| crystal | symmetry | case | theory | remark | result |
|---|---|---|---|---|---|
| TiMoN | I-4m2 | (100) surface, 4.2 Å film | GGA-PBE | - | D(E) averaged from about 0.2 eV below to about 0.2 eV above EF 0.695 states/eV per atom |
| LiNa5S6 | No. 38 | at 1 GPa | GGA-PBE | - | largest Na–ligand distance in the first coordination shell 2.927 Å; volumetric strain -3.404 % |
| inverse perovskite Ba3GeO | No. 62 | - | r2SCAN+rVV10 | - | theoretical density 5.45 g/cc; decomposition energy ΔEd (compound minus competing phases) -34 meV atom⁻¹; atomization energy per atom 4.28 eV/atom |
| 3R-CaSi2 | No. 166 | - | PET-OMAD-S (machine-learned potential) | - | single-crystal elastic constant C44 44.56 GPa; ν_VRH 0.212; longitudinal wave velocity of the polycrystalline aggregate 7.058 km s⁻¹; polycrystalline transverse sound velocity 4.267 km s⁻¹; Debye temperature derived from elastic moduli 502.2 K |
| MoFe2Co2Be18 | Fd-3m | - | r²SCAN | - | site magnetic moment (max.) 2.54 μB; net magnetization 0.00 T; absolute value of the spin polarization at EF 0.0 %; E(lowest non-FM order) − E(FM) -169.1 meV per magnetic atom |
| BLaMo2Si2 | No. 123 | - | PBEsol, quasi-harmonic to first order | - | orientationally averaged linear TEC α at T = 300 K (GGA-PBEsol) 6.5 ppm/K; average linear thermal expansion coefficient from 300 to 1000 K calculated with PBEsol 7.3 ppm/K; PBEsol Grüneisen parameter γ at 300 K 1.40; PBEsol thermal pressure coefficient at 300 K 3.00 MPa/K |
| ordered Sc0.5Al0.5N | No. 12 | - | GGA-PBEsol | - | ε(0) 18.9 |
| Al3Ga4InO12 | No. 146 | - | GGA-PBEsol | doubtful: it includes the strain energy of another functional's geometry | formation energy -2.32 eV/atom |